First-principles data

At the DFT (r2SCAN) level, rhombohedral Y2Cu7 [#166] shows a mean Bader basin volume (Y) of 15.4 Å³ and a mean Bader basin volume (Cu) of 15.2 Å³.
According to DFT (r2SCAN), Y3Ru2Al9 [Immm] has a mean Bader basin volume (Y) of 15.8 Å³, a mean Bader basin volume (Ru) of 29.4 Å³ and a mean Bader basin volume (Al) of 16.6 Å³.
At the DFT (r2SCAN) level, rhombohedral Ni3Ge2 [#166] shows a mean Bader basin volume (Ni) of 11.2 Å³ and a mean Bader basin volume (Ge) of 15.5 Å³.
At the DFT (r2SCAN) level, monoclinic Ti2V4Zn3N3 [#15] shows a mean Bader basin volume (Ti) of 10.6 Å³, a mean Bader basin volume (V) of 9.9 Å³, a mean Bader basin volume (Zn) of 17.1 Å³ and a mean Bader basin volume (N) of 10.0 Å³.
At the DFT (r2SCAN) level, orthorhombic BaRuIn4 [#51] shows a mean Bader basin volume (Ba) of 28.4 Å³, a mean Bader basin volume (Ru) of 22.6 Å³ and a mean Bader basin volume (In) of 26.0 Å³.
At the DFT (r2SCAN) level, ZrNb5C4 [C2/m] shows a mean Bader basin volume (Zr) of 10.7 Å³, a mean Bader basin volume (Nb) of 15.3 Å³ and a mean Bader basin volume (C) of 12.0 Å³.
According to DFT (r2SCAN), tetragonal Ca2MgCu4 [#140] has a mean Bader basin volume (Ca) of 15.7 Å³, a mean Bader basin volume (Mg) of 10.4 Å³ and a mean Bader basin volume (Cu) of 25.4 Å³.
At the DFT (r2SCAN) level, monoclinic LaGaZrO5 [#15] shows a mean Bader basin volume (La) of 19.1 Å³, a mean Bader basin volume (Ga) of 8.9 Å³, a mean Bader basin volume (Zr) of 10.0 Å³ and a mean Bader basin volume (O) of 14.8 Å³.
At the DFT (r2SCAN) level, monoclinic Na6Ca3U2O12 [#5] shows a mean Bader basin volume (Na) of 8.6 Å³, a mean Bader basin volume (Ca) of 11.7 Å³, a mean Bader basin volume (U) of 14.4 Å³ and a mean Bader basin volume (O) of 17.4 Å³.
At the r2SCAN+rVV10 level, orthorhombic C4H14F5N2Sc [#72] shows a mean Bader basin volume (N) of 12.2 Å³, a mean Bader basin volume (H) of 4.7 Å³, a mean Bader basin volume (Sc) of 8.1 Å³, a mean Bader basin volume (C) of 8.2 Å³ and a mean Bader basin volume (F) of 16.1 Å³.
At the r2SCAN+U level, CuSeO4 [C2/c] shows a mean Bader basin volume (Cu) of 12.2 Å³, a mean Bader basin volume (Se) of 7.8 Å³ and a mean Bader basin volume (O) of 16.0 Å³.
At the DFT (r2SCAN) level, tetragonal Ti4PdAl5 [#123] shows a mean Bader basin volume (Ti) of 13.0 Å³, a mean Bader basin volume (Pd) of 21.3 Å³ and a mean Bader basin volume (Al) of 16.8 Å³.
According to r2SCAN+rVV10, tetragonal BaSnTe2 [#123] has a mean Bader basin volume (Ba) of 27.5 Å³, a mean Bader basin volume (Sn) of 30.3 Å³ and a mean Bader basin volume (Te) of 47.1 Å³.
At the DFT (r2SCAN) level, rhombohedral BaSr2Au [#160] shows a mean Bader basin volume (Ba) of 68.0 Å³, a mean Bader basin volume (Sr) of 33.5 Å³ and a mean Bader basin volume (Au) of 54.5 Å³.
At the DFT (r2SCAN) level, hexagonal Ta2BP [#194] shows a mean Bader basin volume (Ta) of 12.6 Å³, a mean Bader basin volume (B) of 12.4 Å³ and a mean Bader basin volume (P) of 18.3 Å³.
At the r2SCAN+rVV10 level, monoclinic C10H6CuN4O4 [#14] shows a mean Bader basin volume (Cu) of 10.5 Å³, a mean Bader basin volume (C) of 8.0 Å³, a mean Bader basin volume (O) of 16.2 Å³, a mean Bader basin volume (N) of 13.7 Å³ and a mean Bader basin volume (H) of 5.5 Å³.
At the DFT (r2SCAN) level, cubic V6FeGe [#200] shows a mean Bader basin volume (V) of 11.5 Å³, a mean Bader basin volume (Fe) of 15.9 Å³ and a mean Bader basin volume (Ge) of 18.1 Å³.
According to DFT (r2SCAN), monoclinic Sr(BrO3)2·H2O [#15] has a mean Bader basin volume (Sr) of 16.9 Å³, a mean Bader basin volume (H) of 1.8 Å³, a mean Bader basin volume (Br) of 14.4 Å³ and a mean Bader basin volume (O) of 15.4 Å³.
According to r2SCAN+U, Na2AgNiO4 [P2/m] has a mean Bader basin volume (Na) of 7.8 Å³, a mean Bader basin volume (Ag) of 14.1 Å³, a mean Bader basin volume (Ni) of 8.3 Å³ and a mean Bader basin volume (O) of 13.1 Å³.
According to DFT (r2SCAN), CsMgPO4 [P21/c] has a mean Bader basin volume (Cs) of 36.6 Å³, a mean Bader basin volume (Mg) of 5.1 Å³, a mean Bader basin volume (P) of 2.7 Å³ and a mean Bader basin volume (O) of 18.3 Å³.
At the DFT (r2SCAN) level, monoclinic Sc6O5 [#12] shows a mean Bader basin volume (Sc) of 11.9 Å³ and a mean Bader basin volume (O) of 12.3 Å³.
At the DFT (r2SCAN) level, Sr2Ru2O7 [Fd-3m] shows a mean Bader basin volume (Sr) of 15.6 Å³, a mean Bader basin volume (Ru) of 10.2 Å³ and a mean Bader basin volume (O) of 13.0 Å³.
According to DFT (r2SCAN), orthorhombic SrCu4Si2 [#65] has a mean Bader basin volume (Sr) of 17.0 Å³, a mean Bader basin volume (Cu) of 14.0 Å³ and a mean Bader basin volume (Si) of 18.4 Å³.
At the r2SCAN+U level, tetragonal Rb3CrF7 [#127] shows a mean Bader basin volume (Rb) of 25.3 Å³, a mean Bader basin volume (Cr) of 6.3 Å³ and a mean Bader basin volume (F) of 15.3 Å³.